DFT results

Crystal	Symmetry	Theory	Remark	Result
WTaGe2Si2	Amm2	PET-OMat-S (machine-learned potential)	-	conventional cell volume (Z = 2) 180.5 Å³; volume per atom 15.04 Å³
MnPd₁₂Pt₃	P4/mmm, no. 123	r2SCAN	-	conventional cell volume 239.7 Å³; number of atoms in the cell 16
MgNi₄Al₈	I4/mmm, no. 139	r2SCAN	-	conventional cell volume 359.3 Å³; number of atoms in the cell 26
CsLiCuF₄	P4/mmm, no. 123	PET-OMat-S (machine-learned potential)	-	conventional cell volume (Z = 1) 116.0 Å³
rubidium ferrite	P-62c, no. 190	r2SCAN	-	conventional cell volume 511.9 Å³; number of formula units Z 6; volume per atom 21.33 Å³
LaMgPdHg	Cmc21	PBE	-	conventional cell volume (16 atoms) 376.3 Å³
WNb₂Si₂	P4/mbm, no. 127	HSE06	-	conventional cell volume 151.3 Å³; number of formula units Z 2; volume per atom 15.13 Å³
chalcopyrite zinc germanium arsenide	-	r²SCAN-L	-	conventional cell volume (Z = 4) 366.1 Å³
NaLiS	P4/nmm	r²SCAN+rVV10	-	conventional cell volume (6 atoms) 103.2 Å³
TiCo₂Al₃	P4/mmm, no. 123	HSE06	-	conventional cell volume (6 atoms) 76.16 Å³
VW2Mo2	I4/mmm	r2SCAN	-	conventional cell volume 152.4 Å³; number of formula units Z 2
VCuCl2F	P2/m	LDA	not the ground state	conventional cell volume 82.16 Å³; number of formula units Z 1
CaCu₂	Fd-3m, no. 227	r2SCAN	-	conventional cell volume (Z = 8) 412.1 Å³
Ba₂Al₄GeSi₃	P4mm, no. 99	r2SCAN	-	conventional cell volume 232.6 Å³; number of formula units Z 1
Ga₅N₂As₃	R3m, no. 160	r²SCAN+SOC	-	conventional cell volume (hexagonal axes, Z = 3) 539.0 Å³; volume per atom 17.97 Å³
TaAg	C2/m, no. 12	PET-OMat-S (machine-learned potential)	-	conventional cell volume (Z = 2) 70.46 Å³